With r²SCAN+U, we obtain for RbCr2F6 [F222] a unit cell volume of 1266 Å³, a number of atoms in the cell of 72 and a volume per atom of 17.59 Å³.
Calculations on Ba2 Ge1 Pd4 Sb3 [P-4m2] with r2SCAN yield a unit cell volume of 237.1 Å³ and a number of atoms in the cell of 10.
Calculations on As1 Cl1 K1 La1 [P4/mmm] with r²SCAN+rVV10 yield a unit cell volume of 118.1 Å³ and a number of atoms in the cell of 4.
Calculations on Al1 Cd1 Sb1 Se1 [R3m] with PBEsol+U yield a unit cell volume (hexagonal axes, 12 atoms) of 341.2 Å³ and a volume per atom of 28.43 Å³.
Calculations on MgHgPbGeAs4 [C2] with PET-OMat-S (machine-learned potential) yield a unit cell volume (16 atoms) of 454.3 Å³.
With CHGNet 0.3.0+D3(BJ) (machine-learned potential), we obtain for CuSeO$_3$ (cupric selenite) [P-1] (remark: not the ground state) a unit cell volume (Z = 2) of 137.3 Å³ and a volume per atom of 13.73 Å³.
With r2SCAN, we obtain for Sc3PtC [P4/mmm] a unit cell volume of 84.75 Å³ and a number of formula units Z of 1.
With r²SCAN+U, we obtain for Bi1 Ca1 Fe1 O4 [P2$_1$2$_1$2$_1$] a unit cell volume (Z = 4) of 373.8 Å³.
Calculations on C$_{12}$H$_{10}$N$_4$O$_3$ [P-1] with r²SCAN+rVV10 yield a unit cell volume (Z = 2) of 541.1 Å³.
With r²SCAN+rVV10, we obtain for Bi1 Mo1 Sb1 Se5 [P1] a unit cell volume (Z = 10) of 2196 Å³ and a volume per atom of 27.45 Å³.
With r2SCAN, we obtain for Ge1 Mo1 Si1 [P4/nmm] a unit cell volume (6 atoms) of 89.94 Å³ and a volume per atom of 14.99 Å³.
Calculations on 2H-NbTe2 [P63/mmc] with rev-vdW-DF2 yield a unit cell volume of 161.0 Å³ and a number of formula units Z of 2.
With r2SCAN, we obtain for In1 Mg5 Sn6 [Immm] a unit cell volume (Z = 2) of 576.7 Å³.
With r2SCAN, we obtain for BaMgOS [P63mc] a unit cell volume (8 atoms) of 180.8 Å³ and a volume per atom of 22.59 Å³.
With MACE-MPA-0 (machine-learned potential), we obtain for Mo4 Ta3 V2 [P-3m1] a unit cell volume of 144.7 Å³, a number of atoms in the cell of 9 and a volume per atom of 16.08 Å³.
With LDA, we obtain for CaRhZn5 [P4/mmm] a unit cell volume of 119.2 Å³ and a number of formula units Z of 1.
Calculations on LiOH (anhydrous lithium hydroxide) [P4/nmm] with HSE06 yield a unit cell volume (6 atoms) of 56.70 Å³.
With r2SCAN, we obtain for Be2 O3 Zn1 [Cmc2$_1$] a unit cell volume of 196.6 Å³, a number of atoms in the cell of 24 and a volume per atom of 8.190 Å³.
Calculations on Ir2Ge3 [R-3c] with r2SCAN yield a unit cell volume (hexagonal axes, 30 atoms) of 540.9 Å³ and a volume per atom of 18.03 Å³.
Calculations on In4 Ti2 Zr1 [I4/mmm] with r2SCAN yield a unit cell volume of 291.8 Å³ and a number of atoms in the cell of 14.
Calculations on F6 Ni1 Pb1 Pd1 [Pc] with r²SCAN+U yield a unit cell volume of 266.8 Å³ and a number of formula units Z of 2.
With r²SCAN+rVV10, we obtain for V$_3$O$_7$ (trivanadium heptaoxide) [C2/c] a unit cell volume of 398.0 Å³ and a number of formula units Z of 4.
Calculations on LiSi (lithium monosilicide) [Immm] with AM05 yield a unit cell volume (Z = 4) of 148.7 Å³.
With r2SCAN, we obtain for Sc6 Se1 Te2 [C2/m] a unit cell volume (Z = 2) of 410.3 Å³ and a volume per atom of 22.80 Å³.
Calculations on Na3 S6 V2 Zr1 [C2/m] with r2SCAN yield a unit cell volume of 453.4 Å³ and a number of atoms in the cell of 24.
Calculations on Au1 Pd1 [I4$_1$/amd] with WC yield a unit cell volume of 127.6 Å³ and a number of formula units Z of 4.
With PET-MAD-S 1.6+D3(BJ) (machine-learned potential), we obtain for HfSiO$_4$ (hafnium(IV) silicate) [P4/nbm] a unit cell volume (Z = 2) of 114.4 Å³.
Calculations on Mo1 Nb2 Ta1 [Cmm2] with PBEsol yield a unit cell volume (Z = 2) of 135.6 Å³ and a volume per atom of 16.96 Å³.
With r²SCAN+rVV10, we obtain for As2 Mn1 Se4 [R-3m] a unit cell volume (hexagonal axes, 21 atoms) of 470.6 Å³.
Calculations on Cl1 Lu1 Se1 [Pmmn] with PET-OMat-S+D3(BJ) (machine-learned potential) yield a unit cell volume (6 atoms) of 160.1 Å³.
With r2SCAN, we obtain for Pd5GaSi [P4/mmm] a unit cell volume of 104.4 Å³, a number of atoms in the cell of 7 and a volume per atom of 14.91 Å³.
Calculations on Co1 In2 [I4/mcm] with HSE06 (remark: doubtful) yield a unit cell volume of 228.4 Å³ and a number of formula units Z of 4.